Crystal, Symmetry, Theory, CIELAB a* − b*
BaAg2As2, I4/mmm, r2SCAN, -5